DFT results

Q: What does r²SCAN give for scandium nickel telluride (Sc6NiTe2) in P-62m, no. 189?
A: The Cv (T = 50 K) is 67.5 J/(mol K), the Cv (T = 100 K) is 150.3 J/(mol K), the Cv (T = 200 K) is 200.7 J/(mol K), the Cv (T = 298 K) is 213.3 J/(mol K), the Cv (T = 600 K) is 221.4 J/(mol K) and the Cv (T = 1000 K) is 223.2 J/(mol K).

Q: What does r²SCAN give for Cu2PS3 in Imm2?
A: The energy above the convex hull is 73 meV per atom, the E_coh is 3.62 eV/atom, the N(EF) is 0.18 per eV per atom, the band-structure Sommerfeld coefficient γ_band is 2.58 mJ/(mol K²) and the volumetric mass density is 4.06 g cm⁻³.

Q: What does r²SCAN give for cesium cobalt neptunium sulfide (CsCoNp2S4) in Cmcm, no. 63?
A: The energy above the convex hull is 52 meV per atom, the E_coh is 4.93 eV/atom, the N(EF) is 0.20 per eV per atom, the band-structure Sommerfeld coefficient γ_band is 3.76 mJ/(mol K²), the volumetric mass density is 6.50 g cm⁻³ and the ΔEf with SOC is -1.640 eV/atom.

Q: What does r²SCAN give for Ag4AuZn8 in Pmm2?
A: The energy above the convex hull is 63 meV per atom, the E_coh is 2.08 eV/atom, the N(EF) is 0.21 per eV per atom, the band-structure Sommerfeld coefficient γ_band is 6.5 mJ/(mol K²), the volumetric mass density is 9.45 g cm⁻³ and the ΔEf with SOC is -0.030 eV/atom.

Task: estimate the PBEsol+DMFT result for a (001)-oriented surface of florenskyite (FeTiP) (10.1 Å thick film).
Answer: Sommerfeld coefficient γ 19.440 mJ/(mol K²)

Task: estimate the r²SCAN result for CrMn2CoN in P4/mmm.
Answer: energy above the convex hull 223 meV per atom, E_coh 4.15 eV/atom, N(EF) 0.50 per eV per atom, band-structure Sommerfeld coefficient γ_band 5.85 mJ/(mol K²) and volumetric mass density 6.43 g cm⁻³

Task: estimate the PBEsol+DMFT result for intermetallic Sc4HfTiIn6 in I4/mmm, no. 139.
Answer: Sommerfeld coefficient γ 34.55 mJ/(mol K²)

Task: estimate the r2SCAN+rVV10 result for cesium sodium neptunium selenide (Cs4NaNp3Se8) in R-3m, no. 166.
Answer: E_coh 4.18 eV/atom, N(EF) 0.31 per eV per atom, band-structure Sommerfeld coefficient γ_band 11.7 mJ/(mol K²), volumetric mass density 5.95 g cm⁻³ and ΔEf with SOC -1.626 eV/atom

Q: What does PBEsol+DMFT give for a slab model of the (100) surface of intermetallic CoZnSn (slab thickness of about 10 Å, surface indexed in the ordered cell)?
A: The Sommerfeld coefficient γ is 5.823 mJ/(mol K²).

Q: What does r²SCAN give for Y2TiIr4Si3 in P-4m2?
A: The energy above the convex hull is 0.0 meV per atom, the E_coh is 6.68 eV/atom, the N(EF) is 0.45 per eV per atom, the band-structure Sommerfeld coefficient γ_band is 10.5 mJ/(mol K²), the volumetric mass density is 10.52 g cm⁻³ and the ΔEf with SOC is -1.129 eV/atom.

Q: What does PBEsol+DMFT give for CdRhBr6 in R-3?
A: The Sommerfeld coefficient γ is 23.512 mJ/(mol K²).

Task: estimate the PBEsol+DMFT result for cobalt aluminum silicide (Co4Al3Si) in Im-3m, no. 229.
Answer: Sommerfeld coefficient γ 32.976 mJ/(mol K²)

Task: estimate the r2SCAN+rVV10 result for BaMo3Te3 in P63/m.
Answer: energy above the convex hull 52 meV per atom, E_coh 4.69 eV/atom, N(EF) 0.42 per eV per atom, band-structure Sommerfeld coefficient γ_band 6.86 mJ/(mol K²), volumetric mass density 7.39 g cm⁻³ and ΔEf with SOC -0.719 eV/atom

Task: estimate the r²SCAN result for intermetallic Hf2Pd3Cu in P4mm, no. 99.
Answer: energy above the convex hull 0.0 meV per atom, E_coh 5.52 eV/atom, N(EF) 0.30 per eV per atom, band-structure Sommerfeld coefficient γ_band 4.26 mJ/(mol K²), volumetric mass density 12.5 g cm⁻³ and ΔEf with SOC -0.702 eV/atom

Q: What does r²SCAN give for nickel platinum arsenide (Ni5Pt6As) in Immm, no. 71?
A: The energy above the convex hull is 77 meV per atom, the E_coh is 5.13 eV/atom, the N(EF) is 0.86 per eV per atom, the band-structure Sommerfeld coefficient γ_band is 24.2 mJ/(mol K²), the volumetric mass density is 15.77 g cm⁻³ and the ΔEf with SOC is -0.096 eV/atom.

Task: estimate the a learned potential, harmonic, on a structure that the potential relaxed and DFT didn't result for titanium tin oxide (TiSnO4) in I41md, no. 109 (element: Ti).
Answer: upper edge divided by lower edge of the lowest-frequency gap in the phonon spectrum computed with a machine-learning force field (1 without a gap) 1.02, vibrational zero-point energy calculated with a machine learning force field 72.7 meV per atom, S_vib (298 K, MLIP) 102.6 J/(mol K), titanium phonon band centre from a machine-learned interatomic potential 284 cm-1 and rms displacement of Ti along one axis at 298 K from a machine-learned potential 0.083 Å